r2SCAN meta-GGA gives Y5Pt2 (C2/c) an elastic modulus c44 of 32.4 GPa, an elastic modulus c55 of 25.8 GPa, an elastic modulus c66 of 8.1 GPa, an elastic modulus c15 of 1.7 GPa, an elastic modulus c25 of -1.5 GPa and an elastic modulus c35 of -0.4 GPa.
r2SCAN meta-GGA predicts that As2MgPd5Y (P4/mmm) has an ω_p of 3.82 eV, a Fermi velocity v_F (rms) of 6.03 ×10⁵ m/s, a ρλ of 21.5 ×10⁻¹⁶ Ω m², a plasma frequency along the direction where it is lowest of 3.23 eV, a maximum Drude plasma frequency of 4.08 eV and a resistivity–mean free path product along the best axis of 19.3 ×10⁻¹⁶ Ω m².